At the DFT-r2SCAN level, Hf2TiIrAu2Al3 (space group Amm2, no. 38) shows a mean Bader charge on hafnium atoms of 1.74 e, a mean Bader charge on titanium atoms of 1.50 e, a mean Bader charge on iridium atoms of -4.27 e, a mean Bader charge on gold atoms of -2.98 e and a mean Bader charge on aluminum atoms of 1.75 e. At the r2SCAN+rVV10 level, CaAc4S7 (space group Cm, no. 8) shows a mean Bader charge on calcium atoms of 1.53 e, a mean Bader charge on actinium atoms of 2.07 e and a mean Bader charge on sulfur atoms of -1.40 e. At the DFT-r2SCAN level, Lu2OsAg (space group Fm-3m, no. 225) shows a mean Bader charge on lutetium atoms of 1.52 e, a mean Bader charge on osmium atoms of -2.11 e and a mean Bader charge on silver atoms of -0.92 e. At the DFT-r2SCAN level, Ca2Ir3O8 (space group R-3m) shows a mean Bader charge on calcium atoms of 1.62 e, a mean Bader charge on iridium atoms of 1.72 e and a mean Bader charge on oxygen atoms of -1.05 e. At the r2SCAN+U level, LiSrLa3FeO8 (space group Amm2) shows a mean Bader charge on lithium atoms of 0.89 e, a mean Bader charge on strontium atoms of 1.59 e, a mean Bader charge on lanthanum atoms of 2.11 e, a mean Bader charge on iron atoms of 1.88 e and a mean Bader charge on oxygen atoms of -1.34 e. According to DFT-r2SCAN, Ba3Cu3Ga8 (space group Immm, no. 71) has a mean Bader charge on barium atoms of 1.16 e, a mean Bader charge on copper atoms of -0.32 e and a mean Bader charge on gallium atoms of -0.31 e. At the DFT-r2SCAN level, Ba3RhC4 (space group C2/m) shows a mean Bader charge on barium atoms of 1.31 e, a mean Bader charge on rhodium atoms of -0.55 e and a mean Bader charge on carbon atoms of -0.85 e. At the DFT-r2SCAN level, Sr2AgSn (space group P4/mmm, no. 123) shows a mean Bader charge on strontium atoms of 1.31 e, a mean Bader charge on silver atoms of -1.19 e and a mean Bader charge on tin atoms of -1.43 e.